| Formula | Symmetry | Method | Result |
|---|---|---|---|
| CaGaSnH | P3m1 | PBEsol | linear CTE α_avg (300 K) 16.95 ×10⁻⁶ K⁻¹; Grüneisen parameter at 300 K 1.290; Cp at 300 K 82.48 J/(mol K); entropy S at T = 298.15 K 122.00 J/(mol K) |
| Th₂Os₃Al₉ | Cmcm | r²SCAN, quasi-harmonic to first order, at constant pressure, with the electrons' part, if any | r2SCAN isobaric heat capacity at 300 K 321 J/(mol K) |